Bi2Si2O7 (space group P21/c) by r²SCAN => electronic part of the relative permittivity at the r²SCAN level 3.87
Fe₂GeMo₃N (space group No. 227) by LDA => ρ_calc 9.84 g/cm³, N(E_F) 0.54 per eV per atom
CrRe3B2 (space group Pmc21) by r²SCAN => ρ_calc 15.94 g/cm³, energy relative to the most stable decomposition products 36 meV per atom, E_coh 6.67 eV per atom, N(E_F) 0.53 per eV per atom
C₆La₂Sb (space group No. 166) by r2SCAN+rVV10 => ρ_calc 5.47 g/cm³, E_coh 6.83 eV per atom, N(E_F) 0.28 per eV per atom
Al₂GaN₃ (space group No. 146), Fe on the Ga site (site 1 of 2), 1 in 8 by PBE => ΔE_sub 2.0 eV
B₂Mg₂O₅ (space group No. 2) by r²SCAN => theoretical bandgap energy 6.0 eV
hexagonal Laves phase Ru₂Y, wavelength: 250, thickness: 10 by PBE, from the optical spectrum => ħω_p (Drude) 3.82 eV
AlHO₂ (space group No. 186) by r2SCAN+D4 => E_form -2.5 eV per atom [expt.: AlHO2 (boehmite, Cmcm): formation enthalpy -996.4 kJ/mol (298.15 K)]
As₂Sr₂Zn (space group No. 59) by PBE => net magnetization 0.0 μB per atom
MgN₂Zr (space group No. 141) by r2SCAN+rVV10 => net magnetization 0.0 μB per atom
CuAu-ordered GaInP₂ (space group No. 115) by rSCAN => mean atomic volume 23 Å^3/atom
wurtzite InN (space group P63mc), +2.4% biaxial strain in the (0001) plane by PBE => strain energy per atom 12.60 meV per atom, average of the two in-plane principal stresses (tension taken as positive) 5.229 GPa